Simulation summary

## chalcopyrite CdSiP₂, +0.5% uniaxial deformation along [100]
r2SCAN results
remark: without LO-TO splitting
highest optical phonon frequency at Γ: 477 cm⁻¹

## Rb₂YNpSe₄ (P2/m, no. 10)
r2SCAN+rVV10 results
distance to the convex hull: 3 meV per atom
cohesion energy: 4.63 eV per atom
volumetric mass density: 5.42 g/cm^3
formation energy with SOC: -1.868 eV per atom

## Pt₂InSn (P4/mmm, no. 123)
LDA results
formation energy from the elements: -0.3 eV per atom

## SrBi₂O₄ (C2/m, no. 12), iron on the bismuth site
the study of a defect (r2SCAN+rVV10, along one configuration coordinate) results
defect luminescence FWHM at room temperature: 0.56 eV
Huang–Rhys parameter S of the defect center: 19.8

## MnFeGa₂(110) surface (P4/mmm, no. 123)
r2SCAN results
surface formation energy: 1.6 J m⁻²

## SbAs₉Cl₂₆ (P1̄, no. 2)
rev-vdW-DF2 results
volumetric mass density: 2.73 g/cm^3
E_compound − E_competing phases: 56 meV per atom

## C10H12N4O5 (P-1)
r2SCAN+rVV10 results
formation energy from the elements: -0.4 eV per atom

## CsO₄Br (F4̄3m, no. 216), fixed CsO₄Cl cell
HSE06 results
computed band gap Eg: 5.7 eV

## rocksalt BaTe
AMSET without the carriers' screening of phonons (r2SCAN's bands fitted to HSE06's, with spin-orbit coupling) results
AMSET hole drift mobility at T = 900 K: 5 cm²/Vs
AMSET-calculated p-type power factor maximized over carrier concentration at 900 K: 7.0 μW/(cm K²)
p-type Seebeck coefficient S (10¹⁹ cm⁻³, 900 K, AMSET): 444 μV/K
maximum p-type thermoelectric figure of merit at 900 K (assumed κL): 0.43
hole mobility μh at 900 K along the second-highest-mobility axis (AMSET): 5 cm²/Vs
intrinsic hole–polar-phonon scattering rate at 900 K: 497.2 per ps

## Mg₂CuGa (Cmcm, no. 63)
r2SCAN results
formation energy from the elements: -0.1 eV per atom

## CeIr₂Si₂ (I4/mmm, no. 139)
r2SCAN results
remark: metallic, and in good metals electrons carry most of the heat
ratio of bulk to shear moduli (K/G): 1.36
longitudinal wave velocity: 5.25 km/s
sound velocity vT (shear mode): 3.20 km/s
Debye-averaged speed of sound: 3.53 km/s
Debye temp.: 409 K
lower limit of lattice thermal conductivity: 0.98 W m⁻¹ K⁻¹

## Cu₈Al (I4/mmm, no. 139)
PBEsol results
lowest ω_opt(Γ) (< 0 if imaginary): 145.2 cm⁻¹